Computed values

r2SCAN run on Er2O2S (P-3m1, no. 164) finished: highest polar longitudinal frequency = 567 cm-1
r2SCAN+U run on Ni2PdF8 (C2/m), at 300 K finished: lattice thermal conductivity = 5.3 W/(m K), isotopically pure lattice thermal conductivity = 5.3 W/(m K), lattice thermal conductivity in 100 nm grains = 3.6 W/(m K), lattice thermal diffusivity = 1.8 mm²/s, isochoric heat capacity = 2.94 MJ/(m³ K), heat capacity weighted anharmonic linewidth percent of frequency = 3.2
r2SCAN+rVV10 run on Rb2PbZnI6 (R3, no. 146) finished: field gradient Vzz (Pb) = 0.60 ×10²¹ V/m², field gradient's asymmetry (Pb) = 0.00, field gradient Vzz (Zn) = 11.4 ×10²¹ V/m², field gradient's asymmetry (Zn) = 0.00, quadrupole coupling size (Zn) = 33.7 MHz, highest NQR line (Zn) = 10.1 MHz
r2SCAN+rVV10 run on Ta–Si–Ti–Ga–O glass (20.5 at.% Ta, 3.9 at.% Si, 3.9 at.% Ti, 1.8 at.% Ga and 69.8 at.% O) (remark: a learned potential made the glass) finished: density = 6.30 g/cm³
r2SCAN run on Li8Pr7Ge10 (Cmmm, no. 65) finished: states at the Fermi level per eV per atom of its element (Pr 5d) = 0.23, states at the Fermi level per eV per atom of its element (Ge 4s) = 0.006, states at the Fermi level per eV per atom of its element (Ge 4p) = 0.17
DD-RSH-CAM run on theta-Al2O3, S-for-O substitution, 4i Wyckoff site with reduced coordinates (0.16, 0, 0.61) (remark: further charges may be stable) finished: transition level above valence band (+4/+2) = 2.21 eV, transition level below conduction band (+4/+2) = 6.49 eV, transition level above valence band (+2/0) = 2.75 eV, transition level below conduction band (+2/0) = 5.95 eV
r2SCAN run on ordered MgSe0.5S0.5 (P3m1, no. 156) finished: electron effective mass = 0.26 electron masses
r2SCAN+rVV10 run on NbSbF10 (P-1, no. 2) finished: field gradient Vzz (Nb) = -12.5 ×10²¹ V/m², field gradient's asymmetry (Nb) = 0.49, quadrupole coupling size (Nb) = 96.6 MHz, highest NQR line (Nb) = 15.8 MHz, field gradient Vzz (Sb) = -9.23 ×10²¹ V/m², field gradient's asymmetry (Sb) = 0.71
HISS run on Zr6AlO (R-3, no. 148) finished: calculated band gap = 0.00 eV
r2SCAN+rVV10 shifted to the HSE06 gap run on Tl3Ca2Cl7 (Cmmm, no. 65) finished: refractive index at 589 nm (along a) = 1.92, refractive index at 589 nm (along b) = 1.92, refractive index at 589 nm (along c) = 1.95
r2SCAN run on La3AuAl3Sn2 (P-62m, no. 189) finished: absorption of a small sphere in water (400 to 700 nm) = 13 μm²/μm³, absorption of a small sphere in water (700 to 1350 nm) = 3.9 μm²/μm³
r2SCAN run on Zr2TiNi4Sb4 (Pm) finished: states at the Fermi level = 0.40 per eV per atom
r2SCAN run on Sc4TiIn3 (I4/mmm, no. 139) finished: mean Bader charge (Sc) = 1.29 e, mean Bader charge (Ti) = -0.21 e, mean Bader charge (In) = -1.65 e
r2SCAN run on La3SbN2 (C2/m, no. 12) finished: calculated band gap = 0.00 eV
HSE06 run on La4GeTe2Se (P2/m, no. 10) finished: calculated band gap = 0.00 eV
r2SCAN run on Y4Mg2C (Cmmm, no. 65) finished: unscreened plasma energy of free electrons = 1.15 eV, least unscreened plasma energy over polarisations = 1.03 eV, lowest plasmon = 12.35 eV, sunlight absorbed by an opaque piece = 48 %, daylight through a 10 nm film = 32 %, width of hyperbolic range = 0.00 eV
r2SCAN + SOC run on KMnAsCl6 (P312, no. 149) finished: magnetic anisotropy constant = 0.013 MJ/m³, magnetic anisotropy energy = 0.020 meV per magnetic atom
PBEsol run on Rh2In3 (P-3m1, no. 164), under 8 GPa finished: density of states within about 0.2 eV of the Fermi level = 0.606 states/eV per atom
r2SCAN run on SrPtAuZn (R3m) finished: formation energy = -0.70 eV per atom
r2SCAN run on La2Pd2Zn3 (C2/m, no. 12) finished: volume = 20.8 Å³ per atom
WC run on CaRuSi2 (P4/mmm) finished: volume = 16.2 Å³ per atom
r2SCAN+rVV10 run on Ta (110) grown on MgAl2O4 (110) (remark: this method failed a lab check: work of separation) finished: work of separation = 1.95 J/m²
r2SCAN run on ScZr3N5 (Pnma, no. 62) finished: volume = 12.2 Å³ per atom
HSE06+D3(BJ) run on C16H4Cl4N4 (P-1, no. 2), under 1.5 GPa finished: calculated band gap = 2.23 eV